- Fe3CoNi2 (space group #123): DFT-PBEsol average volume per atom 10.8 Å^3/atom